formula  space group  theory  remark  result
RbLi2N3H6  Cmcm, #63  r2SCAN+rVV10  has imaginary modes  frequency of the most unstable phonon mode -245 cm^-1; maximum phonon frequency 3508 cm^-1
WAlLaO6  P312, #149  DFT-r2SCAN  has imaginary modes  frequency of the most unstable phonon mode -26 cm^-1; maximum phonon frequency 831 cm^-1
Fe3Ge  Fm-3m, #225  DFT-r2SCAN  has imaginary modes  frequency of the most unstable phonon mode -28 cm^-1; maximum phonon frequency 299 cm^-1
UCdBa2O6  Fm-3m, #225  DFT-r2SCAN  has imaginary modes  frequency of the most unstable phonon mode -134 cm^-1; maximum phonon frequency 765 cm^-1
V3Mn2Ca3O12  Ia-3d, #230  r2SCAN+U  has imaginary modes  frequency of the most unstable phonon mode -449 cm^-1